Simulation summary

When monoclinic Gd2 O7 Si2 [P2$_1$/c] (300 K) is calculated with DFT (r2SCAN), the cutoff frequency for 50% of the phonon heat transport is 52 cm-1 and the cutoff frequency for 90% of the phonon heat transport is 178 cm-1. We ran r2SCAN+rVV10 on hexagonal Ga1 Na3 P4 Sr3 [P6$_3$mc] (300 K) and found that its cutoff frequency for 50% of the phonon heat transport is 39 cm-1 and its cutoff frequency for 90% of the phonon heat transport is 114 cm-1. We ran r2SCAN+U+rVV10 on monoclinic Cl6 Cr1 In1 [C2] (300 K) and found that its cutoff frequency for 50% of the phonon heat transport is 39 cm-1 and its cutoff frequency for 90% of the phonon heat transport is 86 cm-1. When rhombohedral B4 La1 Mo3 O12 [R32] (600 K) is calculated with r2SCAN+U, the cutoff frequency for 50% of the phonon heat transport is 76 cm-1 and the cutoff frequency for 90% of the phonon heat transport is 215 cm-1. When orthorhombic Mg2 Ni1 O3 [Immm] (600 K) is calculated with r2SCAN+U, the cutoff frequency for 50% of the phonon heat transport is 99 cm-1 and the cutoff frequency for 90% of the phonon heat transport is 338 cm-1. We ran r2SCAN+U on monoclinic Mn1 O3 Zn2 [Cc] (300 K) and found that its cutoff frequency for 50% of the phonon heat transport is 68 cm-1 and its cutoff frequency for 90% of the phonon heat transport is 146 cm-1. We ran r2SCAN+U on Bi2ZnMnO6 [R3] (at 300 K) and found that its cutoff frequency for 50% of the phonon heat transport is 42 cm-1 and its cutoff frequency for 90% of the phonon heat transport is 103 cm-1. When Zr2O(AsO4)2 [C2/m] (at 300 K) is calculated with DFT (r2SCAN), the cutoff frequency for 50% of the phonon heat transport is 65 cm-1 and the cutoff frequency for 90% of the phonon heat transport is 260 cm-1. We ran DFT (r2SCAN) on tetragonal Mg1 N4 W1 Zn2 [I$\bar{4}$2m] (300 K) and found that its cutoff frequency for 50% of the phonon heat transport is 68 cm-1 and its cutoff frequency for 90% of the phonon heat transport is 111 cm-1. When tetragonal F1 K5 O16 Pr4 Si4 [I$\bar{4}$] (300 K) is calculated with DFT (r2SCAN), the cutoff frequency for 50% of the phonon heat transport is 53 cm-1 and the cutoff frequency for 90% of the phonon heat transport is 126 cm-1. We ran DFT (r2SCAN) on Gd2S3 [Pnma] (at 300 K) and found that its cutoff frequency for 50% of the phonon heat transport is 49 cm-1 and its cutoff frequency for 90% of the phonon heat transport is 125 cm-1. When ζ-Nb$_2$O$_5$ (600 K) is calculated with DFT (r2SCAN), the cutoff frequency for 50% of the phonon heat transport is 75 cm-1 and the cutoff frequency for 90% of the phonon heat transport is 392 cm-1. We ran DFT (r2SCAN) on cubic ordered Mg$_{0.125}$Zn$_{0.875}$Se [F$\bar{4}$3m] (600 K) and found that its cutoff frequency for 50% of the phonon heat transport is 41 cm-1 and its cutoff frequency for 90% of the phonon heat transport is 89 cm-1. We ran r2SCAN+rVV10 on monoclinic Sn1 Te4 Y4 [C2/m] (600 K) and found that its cutoff frequency for 50% of the phonon heat transport is 41 cm-1 and its cutoff frequency for 90% of the phonon heat transport is 101 cm-1. We ran DFT (r2SCAN) on monoclinic As3 Ge2 P1 Zn2 [C2] (300 K) and found that its cutoff frequency for 50% of the phonon heat transport is 48 cm-1 and its cutoff frequency for 90% of the phonon heat transport is 104 cm-1. We ran r2SCAN+rVV10 on rhombohedral Cd1 In4 P4 S1 [R3m] (600 K) and found that its cutoff frequency for 50% of the phonon heat transport is 45 cm-1 and its cutoff frequency for 90% of the phonon heat transport is 92 cm-1.